Computed values

DFT-r2SCAN predicts that Zr2Pd3 [I4/mmm] has an energy above the convex hull of 25 meV/atom, an atomization energy per atom of 5.47 eV atom⁻¹, an electronic density of states at the Fermi level N(EF) of 0.59 per eV per atom, a γ_bare of 6.95 mJ/(mol K²) and a mass density of 9.36 g/cc.
DFT-r2SCAN predicts that CaCuGe [P-6m2] has an energy above the convex hull of 21 meV/atom, an atomization energy per atom of 3.78 eV atom⁻¹, an electronic density of states at the Fermi level N(EF) of 0.36 per eV per atom, a γ_bare of 2.52 mJ/(mol K²) and a mass density of 4.90 g/cc.
DFT-r2SCAN predicts that Zr5Au3S [P63/mcm] has an energy above the convex hull of 0.0 meV/atom, an atomization energy per atom of 5.46 eV atom⁻¹, an electronic density of states at the Fermi level N(EF) of 0.85 per eV per atom, a γ_bare of 18.00 mJ/(mol K²), a mass density of 10.18 g/cc and a DFT+SOC formation energy of -0.867 eV atom⁻¹.
DFT-r2SCAN gives LaMgCuIn [F-43m] an energy above the convex hull of 138 meV/atom, an atomization energy per atom of 3.27 eV atom⁻¹, an electronic density of states at the Fermi level N(EF) of 0.41 per eV per atom, a γ_bare of 3.88 mJ/(mol K²) and a mass density of 6.03 g/cc.
DFT-r2SCAN gives La2Cu3GaSn4 [P-4m2] an energy above the convex hull of 32 meV/atom, an atomization energy per atom of 4.02 eV atom⁻¹, an electronic density of states at the Fermi level N(EF) of 0.24 per eV per atom, a γ_bare of 5.7 mJ/(mol K²), a mass density of 7.61 g/cc and a DFT+SOC formation energy of -0.481 eV atom⁻¹.
DFT-r2SCAN gives Cu7Ag [R-3m] an energy above the convex hull of 73 meV/atom, an atomization energy per atom of 3.69 eV atom⁻¹, an electronic density of states at the Fermi level N(EF) of 0.28 per eV per atom, a γ_bare of 5.28 mJ/(mol K²) and a mass density of 9.33 g/cc.
DFT-r2SCAN predicts that Y3Rh2IrZn3 [P-62m] has an energy above the convex hull of 27 meV/atom, an atomization energy per atom of 4.59 eV atom⁻¹, an electronic density of states at the Fermi level N(EF) of 0.47 per eV per atom, a γ_bare of 9.99 mJ/(mol K²), a mass density of 8.44 g/cc and a DFT+SOC formation energy of -0.717 eV atom⁻¹.
r2SCAN+rVV10 predicts that TiTaF [Cm] has an energy above the convex hull of 69 meV/atom, an atomization energy per atom of 6.33 eV atom⁻¹, an electronic density of states at the Fermi level N(EF) of 0.75 per eV per atom, a γ_bare of 5.28 mJ/(mol K²), a mass density of 9.36 g/cc and a DFT+SOC formation energy of -1.614 eV atom⁻¹.
DFT-r2SCAN predicts that Ca4AgAu2 [Cm] has an energy above the convex hull of 47 meV/atom, an atomization energy per atom of 3.15 eV atom⁻¹, an electronic density of states at the Fermi level N(EF) of 0.56 per eV per atom, a γ_bare of 9.24 mJ/(mol K²), a mass density of 5.47 g/cc and a DFT+SOC formation energy of -0.583 eV atom⁻¹.
DFT-r2SCAN gives La2PdCuGe2 [P-6m2] an energy above the convex hull of 12 meV/atom, an atomization energy per atom of 4.81 eV atom⁻¹, an electronic density of states at the Fermi level N(EF) of 0.36 per eV per atom, a γ_bare of 5.16 mJ/(mol K²) and a mass density of 7.23 g/cc.
DFT-r2SCAN predicts that Gd3Co2Ge4 [C2/m] has an energy above the convex hull of 21 meV/atom, an atomization energy per atom of 4.80 eV atom⁻¹, an electronic density of states at the Fermi level N(EF) of 0.38 per eV per atom, a γ_bare of 8.10 mJ/(mol K²) and a mass density of 8.44 g/cc.
DFT-r2SCAN predicts that Ta4Nb5In [P4/mmm] has an energy above the convex hull of 37 meV/atom, an atomization energy per atom of 6.65 eV atom⁻¹, an electronic density of states at the Fermi level N(EF) of 0.99 per eV per atom, a γ_bare of 23.3 mJ/(mol K²), a mass density of 11.79 g/cc and a DFT+SOC formation energy of -0.014 eV atom⁻¹.
DFT-r2SCAN predicts that SrMg2Rh2B [P4/mmm] has an energy above the convex hull of 67 meV/atom, an atomization energy per atom of 4.13 eV atom⁻¹, an electronic density of states at the Fermi level N(EF) of 0.45 per eV per atom, a γ_bare of 6.36 mJ/(mol K²) and a mass density of 5.22 g/cc.
DFT-r2SCAN gives BaCu4P2 [R-3m] an energy above the convex hull of 46 meV/atom, an atomization energy per atom of 3.93 eV atom⁻¹, an electronic density of states at the Fermi level N(EF) of 0.25 per eV per atom, a γ_bare of 4.06 mJ/(mol K²) and a mass density of 6.48 g/cc.
DFT-r2SCAN gives Zr3MnRu4 [P4/mmm] an energy above the convex hull of 27 meV/atom, an atomization energy per atom of 6.23 eV atom⁻¹, an electronic density of states at the Fermi level N(EF) of 0.41 per eV per atom, a γ_bare of 7.76 mJ/(mol K²) and a mass density of 9.23 g/cc.
DFT-r2SCAN predicts that Ni4Au2Ge7 [C2/m] has an energy above the convex hull of 32 meV/atom, an atomization energy per atom of 4.18 eV atom⁻¹, an electronic density of states at the Fermi level N(EF) of 0.29 per eV per atom, a γ_bare of 8.7 mJ/(mol K²), a mass density of 9.31 g/cc and a DFT+SOC formation energy of -0.132 eV atom⁻¹.
DFT-r2SCAN predicts that Zr2Co2Al [Immm] has an energy above the convex hull of 68 meV/atom, an atomization energy per atom of 5.26 eV atom⁻¹, an electronic density of states at the Fermi level N(EF) of 0.62 per eV per atom, a γ_bare of 7.25 mJ/(mol K²) and a mass density of 6.84 g/cc.
DFT-r2SCAN predicts that FeRh2Zn [P4/mmm] has an energy above the convex hull of 0.0 meV/atom, an atomization energy per atom of 4.65 eV atom⁻¹, an electronic density of states at the Fermi level N(EF) of 0.22 per eV per atom, a γ_bare of 2.08 mJ/(mol K²) and a mass density of 10.2 g/cc.
r2SCAN+rVV10 predicts that Ba2RhZn [R3m] has an energy above the convex hull of 0.0 meV/atom, an atomization energy per atom of 3.31 eV atom⁻¹, an electronic density of states at the Fermi level N(EF) of 0.74 per eV per atom, a γ_bare of 6.96 mJ/(mol K²) and a mass density of 5.19 g/cc.
DFT-r2SCAN gives Pr3Ni6Ga2 [Im-3m] an energy above the convex hull of 26 meV/atom, an electronic density of states at the Fermi level N(EF) of 0.65 per eV per atom, a γ_bare of 16.9 mJ/(mol K²), a mass density of 8.20 g/cc and a net magnetisation without the 4f contribution of 0.49 μB per formula unit.
DFT-r2SCAN gives Sc2GaAl2 [Amm2] an energy above the convex hull of 38 meV/atom, an atomization energy per atom of 4.17 eV atom⁻¹, an electronic density of states at the Fermi level N(EF) of 0.54 per eV per atom, a γ_bare of 6.40 mJ/(mol K²) and a mass density of 3.86 g/cc.
DFT-r2SCAN gives Pt2SnBi [Pmmn] an energy above the convex hull of 3 meV/atom, an atomization energy per atom of 4.67 eV atom⁻¹, an electronic density of states at the Fermi level N(EF) of 0.42 per eV per atom, a γ_bare of 3.92 mJ/(mol K²), a mass density of 13.76 g/cc and a DFT+SOC formation energy of -0.366 eV atom⁻¹.
DFT-r2SCAN gives LaAuSi2 [Cmcm] an energy above the convex hull of 45 meV/atom, an atomization energy per atom of 4.87 eV atom⁻¹, an electronic density of states at the Fermi level N(EF) of 0.31 per eV per atom, a γ_bare of 2.92 mJ/(mol K²), a mass density of 7.97 g/cc and a DFT+SOC formation energy of -0.709 eV atom⁻¹.
DFT-r2SCAN gives CoPt2 [Cmcm] an energy above the convex hull of 29 meV/atom, an atomization energy per atom of 5.49 eV atom⁻¹, an electronic density of states at the Fermi level N(EF) of 0.71 per eV per atom, a γ_bare of 5.04 mJ/(mol K²), a mass density of 17.51 g/cc and a DFT+SOC formation energy of -0.098 eV atom⁻¹.
r2SCAN+rVV10 predicts that Y4GeBi2Se [P2/m] has an energy above the convex hull of 43 meV/atom, an atomization energy per atom of 5.01 eV atom⁻¹, an electronic density of states at the Fermi level N(EF) of 0.14 per eV per atom, a γ_bare of 2.72 mJ/(mol K²), a mass density of 6.91 g/cc and a DFT+SOC formation energy of -1.352 eV atom⁻¹.
DFT-r2SCAN predicts that SrEuZrTiO6 [F-43m] has an energy above the convex hull of 51 meV/atom, an atomization energy per atom of 6.62 eV atom⁻¹, an electronic density of states at the Fermi level N(EF) of 0.08 per eV per atom, a γ_bare of 1.8 mJ/(mol K²) and a mass density of 6.06 g/cc.
DFT-r2SCAN gives LaMnGa3 [I-4m2] an energy above the convex hull of 7 meV/atom, an atomization energy per atom of 3.71 eV atom⁻¹, an electronic density of states at the Fermi level N(EF) of 0.36 per eV per atom, a γ_bare of 4.30 mJ/(mol K²) and a mass density of 6.69 g/cc.
r2SCAN+U predicts that NiRhO4 [Cmmm] has an energy above the convex hull of 90 meV/atom, an electronic density of states at the Fermi level N(EF) of 0.43 per eV per atom, a γ_bare of 6.12 mJ/(mol K²) and a mass density of 6.32 g/cc.
DFT-r2SCAN gives Ni3Cu4 [I4/mmm] an energy above the convex hull of 33 meV/atom, an atomization energy per atom of 4.19 eV atom⁻¹, an electronic density of states at the Fermi level N(EF) of 0.65 per eV per atom, a γ_bare of 10.64 mJ/(mol K²) and a mass density of 9.29 g/cc.
DFT-r2SCAN predicts that MgHfZr6 [P4/mmm] has an energy above the convex hull of 67 meV/atom, an atomization energy per atom of 5.23 eV atom⁻¹, an electronic density of states at the Fermi level N(EF) of 1.24 per eV per atom, a γ_bare of 23.44 mJ/(mol K²), a mass density of 6.80 g/cc and a DFT+SOC formation energy of 0.048 eV atom⁻¹.
DFT-r2SCAN gives NiPd6Zn5 [Cmmm] an energy above the convex hull of 18 meV/atom, an atomization energy per atom of 3.55 eV atom⁻¹, an electronic density of states at the Fermi level N(EF) of 0.32 per eV per atom, a γ_bare of 9.0 mJ/(mol K²) and a mass density of 10.31 g/cc.
DFT-r2SCAN predicts that YGa2Al [Pnma] has an energy above the convex hull of 5 meV/atom, an atomization energy per atom of 3.92 eV atom⁻¹, an electronic density of states at the Fermi level N(EF) of 0.18 per eV per atom, a γ_bare of 1.72 mJ/(mol K²) and a mass density of 5.40 g/cc.